Computed values

* MnP-type ZrTe (space group Pnma), (100) surface, ending in Te over Zr: DFT (r2SCAN) surface energy 1.1 J/m²
* barium monoselenide (space group Pm-3m, #221): r2SCAN+rVV10 bulk modulus 45 GPa [measured: BaSe (Fm-3m): bulk modulus = 43 GPa (high-pressure x-ray diffraction)]
* ErSi/diamond(110) metal-semiconductor junction: DFT (r2SCAN) interface energy 3.58 J/m²
* Hf3TiSb2As2 (space group P3m1, #156): DFT (r2SCAN) permittivity at 633 nm (ε1) 5.2, permittivity at 633 nm (ε2) 17
* LaYTi2O6 (space group Pmc21, #26): r2SCAN+U net magnetic moment 0.0 μB per atom
* BiPt2Te2 (space group P63/mmc, #194): r2SCAN+rVV10 electrons per atom (filled shells, Bi 6s) 1.8, band centre from the Fermi level (filled shells, Bi 6s) -11.40 eV, electrons per atom (filled shells, Bi 6p) 3.1, band centre from the Fermi level (filled shells, Bi 6p) -4.09 eV, electrons per atom (filled shells, Pt 5d) 9.0, band centre from the Fermi level (filled shells, Pt 5d) -3.62 eV
* CsGeSbCl6 (space group P312, #149): DFT (r2SCAN) formation energy -1.2 eV per atom
* AlIrF6 (space group R-3, #148): DFT (r2SCAN) static dielectric constant 5